{"compound": "RuTa2S2", "space_group": "I4/mmm", "method": "DFT (PBE)", "unit cell volume (10 atoms) [Å³]": 152.7}
{"compound": "Sn3SiGe5C9", "space_group": "P31m", "method": "SevenNet-0 (machine-learned potential)", "unit cell volume (Z = 1) [Å³]": 242.5, "volume per atom [Å³]": 13.47}